{"formula": "Mo₇Zr", "sg": "P4/mmm", "xc": "anisotropic Eliashberg theory in r2SCAN", "anisotropic Migdal–Eliashberg critical temperature Tc calculated with r²SCAN [K]": 0.2}